Task: estimate the HSEsol result for Na2PbBr4 in Cmmm.
Answer: unit cell volume (14 atoms) 436.2 Å³

Q: What does DFT (PBE) give for cubic AgLiZn2 in Fm-3m?
A: The unit-cell volume is 238.9 Å³, the number of formula units Z is 4 and the volume per atom is 14.93 Å³.

Q: What does DFT (r2SCAN) give for Zr2SiN4 in Pnma?
A: The unit cell volume is 323.7 Å³ and the number of atoms in the cell is 28.

Task: estimate the r²SCAN+SOC result for hexagonal CoIrNb in P63/mmc.
Answer: volume of the conventional unit cell 82.90 Å³, number of formula units Z 2 and volume per atom 13.82 Å³

Task: estimate the AM05 result for trigonal Bi2Nb3P2Zr in P3m1.
Answer: unit cell volume 158.8 Å³ and number of atoms in the cell 8

Q: What does DFT (LDA) give for trigonal Cu2InNi2Pd in P3m1?
A: The unit-cell volume is 74.96 Å³ and the number of formula units Z is 1.

Task: estimate the PBE+D3(BJ) result for monoclinic BiSbTe3 in Cm.
Answer: cell volume V 636.1 Å³ and number of formula units Z 4

Q: What does rev-vdW-DF2 give for tetragonal Bi3O2Se3 in I4/mmm?
A: The conventional cell volume is 735.5 Å³, the number of formula units Z is 4 and the volume per atom is 22.98 Å³.

Q: What does DFT (LDA) give for tetragonal H2O4PRb in I-42d?
A: The unit cell volume (Z = 4) is 390.1 Å³.

Task: estimate the DFT (PBE) result for monoclinic HfLa2MgO6 in P21/c.
Answer: unit-cell volume (Z = 2) 269.0 Å³ and volume per atom 13.45 Å³

Q: What does BEEF-vdW give for orthorhombic HfSiW in Pnma?
A: The volume of the conventional unit cell (12 atoms) is 199.5 Å³.

Task: estimate the DFT (r2SCAN) result for orthorhombic MoTa2Ti in Immm.
Answer: cell volume 137.0 Å³, number of formula units Z 2 and volume per atom 17.12 Å³

Q: What does DFT (PBE) give for antifluorite K2PtCl6 in Fm-3m?
A: The cell volume (Z = 4) is 1003 Å³.

Task: estimate the DFT (r2SCAN) result for VC in P-6m2.
Answer: unit cell volume (2 atoms) 18.52 Å³ and volume per atom 9.260 Å³

Task: estimate the EAM (force field) result for rhombohedral AgAl2Co in R3m.
Answer: cell volume (hexagonal axes) 183.9 Å³, number of atoms in the cell 12 and volume per atom 15.33 Å³

Task: estimate the PET-MAD-S 1.6 (machine-learned potential) result for Zr2TaGe6 in C222.
Answer: volume of the conventional unit cell (18 atoms) 314.3 Å³